Simulation summary

| formula | space group | theory | remark | result |
|---|---|---|---|---|
| alpha-GeTe | R3m, no. 160 | r²SCAN+rVV10 | - | conventional cell volume (hexagonal axes, 6 atoms) 163.3 Å³ |
| RbAlTiO<sub>4</sub> | Pna2<sub>1</sub>, no. 33 | DFT-r2SCAN | - | unit cell volume 477.1 Å³; number of formula units Z 4; volume per atom 17.04 Å³ |
| N<sub>3</sub>Br | Pm, no. 6 | DFT-r2SCAN | - | unit-cell volume 107.2 Å³; number of formula units Z 1 |
| Ti<sub>10</sub>ON | P-1, no. 2 | r²SCAN+rVV10 | - | unit-cell volume 178.1 Å³; number of formula units Z 1 |
| NaSr<sub>2</sub>Y<sub>2</sub>Os<sub>6</sub>Si<sub>6</sub> | Amm2, no. 38 | DFT-r2SCAN | - | conventional cell volume 721.1 Å³; number of atoms in the cell 34 |
| La2Au2Cd | P4/mbm | r²SCAN+rVV10 | - | volume of the unit cell (10 atoms) 261.8 Å³; volume per atom 26.18 Å³ |
| MnFeAl | Fmm2, no. 42 | DFT-r2SCAN | doubtful: it relaxed to a cell whose proportions differ from the given one's by over 8% | cell volume V 152.0 Å³; number of atoms in the cell 12 |
| Mg<sub>5</sub>Cd<sub>2</sub>O<sub>7</sub> | C2/m, no. 12 | PET-OMat-S (machine-learned potential) | - | cell volume (Z = 2) 306.2 Å³ |
| MnSc<sub>2</sub>FeO<sub>6</sub> | R-3, no. 148 | DFT-r2SCAN | not the ground state | unit-cell volume (hexagonal axes, 30 atoms) 320.5 Å³ |
| HfNb2WC3 | R3m | DFT-PBEsol | - | unit-cell volume (hexagonal axes) 256.6 Å³; number of formula units Z 3; volume per atom 12.22 Å³ |
| CuGeSiP<sub>3</sub> | Cm, no. 8 | DFT-r2SCAN | - | volume of the conventional unit cell (12 atoms) 221.6 Å³ |
| MgYAu<sub>2</sub> | P6<sub>3</sub>/mmc, no. 194 | DFT-PBEsol | - | cell volume (Z = 2) 164.7 Å³ |
| Y<sub>2</sub>SbTe | P4/mmm, no. 123 | DFT-r2SCAN | - | cell volume V 118.2 Å³; number of atoms in the cell 4 |
| SrIrPdGe<sub>2</sub> | P4/nmm, no. 129 | DFT-r2SCAN | - | volume of the unit cell (10 atoms) 193.4 Å³ |
| Al5BiP4 | Pmm2 | r²SCAN+rVV10 | - | conventional cell volume (Z = 8) 1718 Å³ |
| Ir<sub>3</sub>PtSb<sub>4</sub> | P6<sub>3</sub>/mmc, no. 194 | DFT-r2SCAN | - | cell volume V 317.8 Å³; number of formula units Z 2 |
| SiSn | Pmma | GFN1-xTB (tight binding) | - | unit-cell volume 107.6 Å³; number of formula units Z 2; volume per atom 26.90 Å³ |
| Ga<sub>2</sub>B<sub>4</sub>AsSb<sub>5</sub> | Pmm2, no. 25 | PET-OMAD-S (machine-learned potential) | - | unit cell volume 241.1 Å³; number of formula units Z 1 |
| L21 TiCo<sub>2</sub>Al | - | DFT-PBEsol | - | volume of the conventional unit cell 190.9 Å³; number of atoms in the cell 16 |
| HfPt<sub>2</sub>Si<sub>2</sub> | I4/mmm, no. 139 | PET-OMat-S (machine-learned potential) | - | unit cell volume 159.5 Å³; number of atoms in the cell 10 |
| antiperovskite Sc<sub>3</sub>InN | Pm-3m, no. 221 | DFT-PBEsol | - | volume of the conventional unit cell (Z = 1) 86.10 Å³ |
| Au | Im-3m | SG4 | - | cell volume V 33.89 Å³; number of atoms in the cell 2 |
| SrCaZrTiO<sub>6</sub> | P-42c, no. 112 | rigid-ion Morse (force field) | - | conventional cell volume 254.3 Å³; number of formula units Z 2; volume per atom 12.72 Å³ |
| Co2P2O7 | C2/m | MACE-MPA-0 (machine-learned potential) | - | unit cell volume (Z = 2) 247.6 Å³ |
| galena (PbS) | Fm-3m | PBEsol, at 300 K with vibrations, on the crystal relaxed again in that | - | cell volume 209.4 Å³; number of atoms in the cell 8 |
| Sr<sub>2</sub>ZrPt<sub>3</sub>Sb<sub>4</sub> | P-4m2, no. 115 | MACE-MPA-0 (machine-learned potential) | - | unit-cell volume 246.0 Å³; number of atoms in the cell 10; volume per atom 24.60 Å³ |
| La<sub>4</sub>Sb<sub>3</sub>Se | P2/c, no. 13 | r²SCAN+rVV10 | - | cell volume V (Z = 2) 530.2 Å³; volume per atom 33.14 Å³ |
| RePt<sub>3</sub>SSe<sub>7</sub> | P3m1, no. 156 | rev-vdW-DF2 | - | unit-cell volume (Z = 1) 246.7 Å³ |
| Ge<sub>2</sub>W | I4/mmm, no. 139 | DFT (LDA) | - | volume of the conventional unit cell 87.75 Å³; number of formula units Z 2 |
| MgSiSb<sub>2</sub> | P3m1, no. 156 | AM05 | - | unit-cell volume 124.9 Å³; number of formula units Z 1; volume per atom 31.22 Å³ |
| Tl2BaI4 | I4/mmm | r²SCAN+rVV10 | - | volume of the unit cell (14 atoms) 572.0 Å³ |
| Co<sub>5</sub>Ni<sub>2</sub>In<sub>11</sub> | C2, no. 5 | DFT-r2SCAN | - | cell volume 652.7 Å³; number of atoms in the cell 36 |